First-principles data

formula; space group; case; method; result
Zn2YLaAs2O2; P4mm, No. 99; superlattice, 1/1 stacking; SevenNet-l3i5 (machine-learned potential); formation energy -1.85 eV/atom
ordered TiPtGa0.5Al0.5; P-6m2, No. 187; -; r²SCAN; "mean Bader charge (Ti) 1.36 e; mean Bader charge (Pt) -2.36 e; mean Bader charge (Ga) 0.26 e; mean Bader charge (Al) 1.74 e"